DFT results

ErPaN$_{2}$Se (space group #107) | r2SCAN shifted to the HSE06 gap | long-wavelength refractive index 2.88 | electronic contribution to the dielectric constant 8.29 | real refractive index (589 nm) 3.18 | static electronic birefringence 0.285 | birefringence at 589 nm 0.385 | energy at which direct absorption first reaches 1 per micrometre 2.67 eV
PmTbS$_{3}$ (space group #62) | DFT-r2SCAN | energy separation ΔE to the next valence band 0.00 eV